Within r²SCAN+rVV10, MnUO7C in P2 (remark: the magnetic order is undecided) is found to have a net moment per formula unit of 1.0 μB.

Within r²SCAN+rVV10, Bi5NbO16As2 in P2 is found to have a net moment per formula unit of 0.00 μB.

NaTlFe2Te4 in C2 was studied in r²SCAN (remark: doubtful: it relaxed to a cell whose proportions differ from the given one's by over 8%), where its net moment per formula unit equals 0.00 μB.

Within r²SCAN+SOC, Au2CrO2 in P-3m1 (remark: doubtful: the k-mesh, or the interpolation on it, may be too coarse; another spin order may be lower) is found to have a net moment per formula unit of 2.71 μB.

Within r²SCAN, MoNpBi2O8 in Cmmm is found to have a net moment per formula unit of 0.00 μB.

Nb2VZrHfN5 in Imm2 was studied in r²SCAN, where its net moment per formula unit equals 0.00 μB.

PbSr2Se2S in Imm2 was studied in r²SCAN+rVV10, where its net moment per formula unit equals 0.00 μB.

Within r²SCAN, IrNiCo in C2/m is found to have a net moment per formula unit of 3.5 μB.

Within r²SCAN+rVV10, YLuAsTe in R3m is found to have a net moment per formula unit of 0.00 μB.

Within GGA-PBE, LaTaO4 (lanthanum tantalate) in Cmcm is found to have a net moment per formula unit of 0.00 μB.

Within GGA-PBEsol, AuCrHfSi2 in I-4m2 (remark: another spin order may be lower) is found to have a net moment per formula unit of 1.70 μB.

Os2Ta2Si in P-3m1 was studied in r²SCAN, where its net moment per formula unit equals 0.00 μB.

Within HSE06, RhCs4O4 in I4/m (remark: not the ground state) is found to have a net moment per formula unit of 3.00 μB.

Within HSE06, spinel Sc2ZnO4 is found to have a net moment per formula unit of 0.00 μB.

Ru2Y5 in C2/c was studied in GGA-PBE, where its net moment per formula unit equals 0.00 μB.

PbRuO3 in Pm-3m was studied in HSEsol (remark: another spin order may be lower), where its net moment per formula unit equals 2.0 μB.

Within r²SCAN, Sn2AgRhLa in P4/nmm is found to have a net moment per formula unit of 0.00 μB.

TiMnRuAl in F-43m was studied in GGA-PBEsol (remark: other calculations of this phase find no net moment), where its net moment per formula unit equals 1.94 μB.

Within GGA-PBEsol, CuCoTi4 in P4/mmm is found to have a net moment per formula unit of 0.27 μB.

SnCdCuK2Cs2As in Pmma was studied in r²SCAN, where its net moment per formula unit equals 0.00 μB.

Within r²SCAN, Fe2Cs3F9 in P63/mmc (remark: other calculations of this phase find no net moment) is found to have a net moment per formula unit of 10.00 μB.

Within r²SCAN, Mg4TeS3 in Pm-3m is found to have a net moment per formula unit of 0.00 μB.

NiB (nickel monoboride) in P63/mmc was studied in r²SCAN, where its net moment per formula unit equals 0.00 μB.

Within r²SCAN, Na2CdO2 in C2/c is found to have a net moment per formula unit of 0.00 μB.

Within r²SCAN, MoSe2 (molybdenum diselenide) in Pa-3 (remark: another spin order may be lower) is found to have a net moment per formula unit of 2.03 μB.

Within r²SCAN, Al2Ca4N in Cmmm is found to have a net moment per formula unit of 0.00 μB.

Al15AuIr24La8 in Cmm2 was studied in r²SCAN, where its net moment per formula unit equals 0.00 μB.

Within r²SCAN+rVV10, WTaO2Cl5 in Immm is found to have a net moment per formula unit of 0.00 μB.

Within r²SCAN+rVV10, Be2NaCsCl6 in C2/c is found to have a net moment per formula unit of 0.00 μB.

Within r²SCAN+U+rVV10, CoH2Br2 in C2/m is found to have a net moment per formula unit of 3.0 μB.

Within r²SCAN, CuIr4 in R-3m is found to have a net moment per formula unit of 0.00 μB.

Within RPBE, Mn2Rh2SbAs3 in Pm is found to have a net moment per formula unit of 0.00 μB.